1. La₃HfPd₁₂ (space group No. 123): DFT-r2SCAN states at Fermi level with spin-orbit coupling 0.21 per eV per atom
2. CoTi₂O₂(PO₄)₂ (space group No. 14): Boltzmann equation in r²SCAN+U share of the lattice thermal conductivity that is tunnelling between modes at 300 K by the Boltzmann equation in r2SCAN+U 13.00 %, mean width of the phonons, as a share of their frequency, at 300 K by the Boltzmann equation in r2SCAN+U 1.80 %
3. Zr₄SiN₂ (space group No. 63): DFT-r2SCAN colour CIELAB (L*) 76, colour CIELAB (a*) 1, colour CIELAB (b*) 8, colour CIELAB (C*) 8
4. SrMg₂BiSb (space group No. 156), n-type carriers: HSE06+SOC Seebeck coefficient at 600 K (doping 1e+18 per cm³) -599 μV/K, Seebeck coefficient at 600 K (doping 1e+19 per cm³) -402 μV/K, Seebeck coefficient at 600 K (doping 1e+20 per cm³) -212 μV/K, Seebeck coefficient at 600 K (doping 1e+21 per cm³) -64 μV/K